orthorhombic ZrSn2Se4 (zirconium tin selenide) [Pbam] by HSE06+SOC -> a-axis Seebeck coefficient α_a (undoped, T = 600 K) 833 μV/K, a-axis Seebeck coefficient α_a (undoped, T = 900 K) 600 μV/K, intrinsic b-axis thermopower at 600 K 847 μV/K, intrinsic b-axis thermopower at 900 K 619 μV/K, intrinsic c-axis thermopower at 600 K -519 μV/K, intrinsic c-axis thermopower at 900 K -354 μV/K
orthorhombic Sr3In2P4 (strontium indium phosphide) [Pnnm] by r2SCAN+SOC (remark: The undoped crystal's own electrons and holes change the coefficient by 10 μV/K or more up to 10¹⁸ per cm³ at 900 K, and the second set's often at heavier doping and lower temperature too. Those values hang on the gap, and on giving electrons and holes the same relaxation time. r2SCAN usually makes a gap too narrow. HSE06 gives these bands a gap of 1.33 eV) -> a-axis Seebeck coefficient α_a (undoped, T = 600 K) -418 μV/K, a-axis Seebeck coefficient α_a (undoped, T = 900 K) -95 μV/K, intrinsic c-axis thermopower at 600 K -376 μV/K, intrinsic c-axis thermopower at 900 K -335 μV/K